DFT results

We ran r²SCAN+rVV10 with independent particles and HSE06's gap, where absorption reaches 1 per μm on Zn2SbBF4 [Pna21] and found that its photon energy at α = 1 × 10⁴ cm⁻¹ is 3.63 eV. When chalcopyrite Ga2AsP [I-42d] is calculated with r²SCAN with independent particles and r²SCAN's gap, where absorption reaches 1 per μm, the photon energy at α = 1 × 10⁴ cm⁻¹ is 1.72 eV. When InTaOBr4 [C2] is calculated with r²SCAN+rVV10 with independent particles and HSE06's gap, where absorption reaches 1 per μm (remark: by direct transitions alone, 0.48 eV above the indirect gap), the photon energy at α = 1 × 10⁴ cm⁻¹ is 1.92 eV. When Rb6Na2Sb2S9 [P-3m1] is calculated with r²SCAN with independent particles and HSE06's gap, where absorption reaches 1 per μm (remark: 1.27 eV above the gap), the photon energy at α = 1 × 10⁴ cm⁻¹ is 3.29 eV. We ran r²SCAN+rVV10 with independent particles and G0W0's gap, where absorption reaches 1 per μm on Rb2Se3 [Cmc21] (gap: G0W0, wavelength: 480, thickness: 500) (remark: by direct transitions alone, 0.09 eV above the indirect gap) and found that its photon energy at α = 1 × 10⁴ cm⁻¹ is 2.26 eV. We ran r²SCAN with independent particles and G0W0's gap, where absorption reaches 1 per μm on ThNF [R-3m] (gap: G0W0, wavelength: 589, thickness: 500) and found that its photon energy at α = 1 × 10⁴ cm⁻¹ is 4.45 eV. When alpha-Cs3Sb2Cl9 [P-3m1] is calculated with r²SCAN+rVV10 with independent particles and HSE06's gap, where absorption reaches 1 per μm (remark: by direct transitions alone, 0.14 eV above the indirect gap), the photon energy at α = 1 × 10⁴ cm⁻¹ is 3.03 eV. We ran an independent-particle absorption spectrum (r²SCAN, shifted to HSE06's gap) on CaThNb2O8 [C2] (remark: by direct transitions alone, 0.20 eV above the indirect gap) and found that its photon energy at α = 1 × 10⁴ cm⁻¹ is 5.53 eV.